DFT results

At the DFT-r2SCAN level, Ca4MgSi2N6 in #70 shows a mean phonon frequency (Ca) of 208 cm-1, a mean phonon frequency (Mg) of 307 cm-1, a mean phonon frequency (Si) of 522 cm-1 and a mean phonon frequency (N) of 508 cm-1.

According to DFT-r2SCAN, NbVRhPt in #47 has an electrons per atom (filled shells, Pt 5d) of 8.8 and a band centre from the Fermi level (filled shells, Pt 5d) of -4.30 eV.

According to DFT-r2SCAN, Ni3Pd in #10 has a density of 9.95 g/cm³, an energy above competing phases of 52 meV/atom, a cohesive energy of 4.45 eV/atom and a states at Fermi level of 1.02 per eV per atom.

At the DFT-r2SCAN level, Li2NpO4 in #74 shows a nearest neighbours (Np–O) of 1.88 Å and a nearest neighbours (Li–O) of 1.97 Å.